Computed values

* C<sub>4</sub>H<sub>4</sub>GaI<sub>3</sub>N<sub>2</sub> (#2): r²SCAN+D3(BJ) maximum first-shell bond length around carbon 1.083 Å